Task: estimate the r2SCAN+DMFT at 600 K with a fixed double counting, paramagnetic result for Y12Fe2Ni2CuPb (Immm) (double counting: fixed, bands: r2scan, kelvin: 600).
Answer: energy gap from paramagnetic DMFT 0.0 eV, m*/m_band (DMFT) 1.19, linear specific-heat coefficient γ (DMFT, per f.u.) 27.9 mJ/(mol K²), largest long-lived local moment along one axis in paramagnetic DMFT 0.48 Bohr magnetons and largest DMFT instantaneous on-site magnetic moment (z component) 1.83 Bohr magnetons

Q: What does PBEsol+DMFT at 600 K with a fixed double counting, paramagnetic give for Co3Si (I-4)?
A: The energy gap from paramagnetic DMFT is 0.0 eV, the m*/m_band (DMFT) is 1.91, the linear specific-heat coefficient γ (DMFT, per f.u.) is 49.3 mJ/(mol K²), the largest DMFT instantaneous on-site magnetic moment (z component) is 1.55 Bohr magnetons and the largest long-lived local moment along one axis in paramagnetic DMFT is 0.70 Bohr magnetons.
In the lab, Co3Si (phase not stated) shows a band gap of 0 eV (metallic, no gap).

Task: estimate the PBEsol+DMFT at 600 K with a fixed double counting, paramagnetic result for Cr2ZnC (P63/mmc) (double counting: fixed, bands: pbesol, kelvin: 600).
Answer: energy gap from paramagnetic DMFT 0.0 eV, m*/m_band (DMFT) 1.50, linear specific-heat coefficient γ (DMFT, per f.u.) 16.7 mJ/(mol K²), largest long-lived local moment along one axis in paramagnetic DMFT 0.50 Bohr magnetons and largest DMFT instantaneous on-site magnetic moment (z component) 2.05 Bohr magnetons

Task: estimate the PBEsol+DMFT at 600 K with a fixed double counting, paramagnetic result for Co2Be (I4/mcm) (double counting: fixed, bands: pbesol, kelvin: 600).
Answer: energy gap from paramagnetic DMFT 0.0 eV, m*/m_band (DMFT) 2.01, linear specific-heat coefficient γ (DMFT, per f.u.) 53.1 mJ/(mol K²), largest long-lived local moment along one axis in paramagnetic DMFT 0.63 Bohr magnetons and largest DMFT instantaneous on-site magnetic moment (z component) 1.50 Bohr magnetons